DFT results

compound  space group  system  functional  remark  result
V6CrRh  Cmmm  -  r²SCAN + SOC  -  orbital contribution to the Cr magnetic moment with spins oriented along the c axis -0.003 μB
Cmcm MgTi2O5(110) covered by Fm-3m BaS(100)  -  -  r²SCAN+rVV10  -  work of separation per unit area 0.647 J/m^2; smallest cross-interface atomic separation 2.47 Å; interfacial dipole shift -0.780 eV
MnAu3In  P21/m  -  r2SCAN meta-GGA  -  Mn–Au nearest-neighbor distance 2.71 Å; Au–In nearest-neighbor distance 2.83 Å
KGdTa2O7  P4/mmm  -  r2SCAN meta-GGA  -  E(VB) − E(VB−1) in the spin channel of the valence-band maximum 0.00 eV
LiLa2Al3  R-3m  -  r2SCAN meta-GGA  -  interband part of Im ε(ω) at a photon energy of 3 eV 11; interband part of Im ε(ω) at a photon energy of 5 eV 6.2
SrLa2InN  P4/mmm  -  r²SCAN+rVV10  -  electric field gradient Vzz at Sr -10.7 ×10²¹ V/m²; ηQ(Sr) 0.00; magnitude of the Sr quadrupole coupling constant 79.0 MHz; highest-frequency Sr NQR line 13.2 MHz; electric field gradient Vzz at La -26.9 ×10²¹ V/m²; ηQ(La) 0.11
Sr2Ca6P  Fm-3m  -  r2SCAN meta-GGA  -  average volume per atom 41.9 A^3/atom
Ir2In3  P-3m1  -  HSE06 hybrid DFT  -  lowest optical-branch frequency at the BZ center (negative for an imaginary mode) 95.22 cm⁻¹
WNiP  P-62m  (10-10) facet, outermost layer W, subsurface P  r2SCAN meta-GGA  -  mean tensile surface stress (τ11 + τ22)/2 3.7 N/m
VSbS3  Pnma  -  r²SCAN+rVV10  -  c-axis hole effective mass 0.64 m_e; mh* along b 1.1 m_e; effective mass of holes in the a direction 1.6 m_e
Pm-3m VTc(110) on I-42d CdSnP2(110)  -  -  r²SCAN+rVV10 with HSE06 band edges  this method failed a lab check: a barrier's change between two metals on one substrate  Schottky barrier Φn -0.02 eV; Schottky barrier Φp 1.22 eV
CuW0.875Mo0.125O4  P-1  random alloy  r2SCAN meta-GGA  -  average volume per atom 11.1 A^3/atom
Nb3Ni3C  Fd-3m  (111) facet, no spin  DFT (PBEsol)  -  surface energy per unit area 2.41 J/m^2
Al5C3N  P63mc  carbon vacancy defect, site 2b at 1/3 2/3 0.98, in the growth that favours it most  r²SCAN with HSE06 band edges  further charges may be stable  ΔHf (EF = E_VBM + Eg/2) 0.92 eV
Sr2Ge3O8  C2/m  (110) surface, ending in O over O and SrGe  r2SCAN meta-GGA  -  shift of the outer O atoms toward the vacuum, relative to the slab midplane 0.32 Å
Al0.25Ga0.75Sb/Al0.75Ga0.25Sb on InAs(001)  -  -  HSE06 + SOC  -  CBO (Al0.75Ga0.25Sb relative to Al0.25Ga0.75Sb) 0.194 eV; VBO (Al0.25Ga0.75Sb relative to Al0.75Ga0.25Sb) 0.221 eV; calculated band gap of Al0.25Ga0.75Sb 0.898 eV; calculated band gap of Al0.75Ga0.25Sb 1.313 eV